Simulation summary

BaCa(SO4)2 (P-3m1), electrons | r2SCAN + spin-orbit coupling | max. power factor/τ (T = 300 K) 3.4 ×10¹⁰ W/(m K² s) | max. power factor/τ (T = 600 K) 9.4 ×10¹⁰ W/(m K² s) | max. power factor/τ (T = 900 K) 16 ×10¹⁰ W/(m K² s)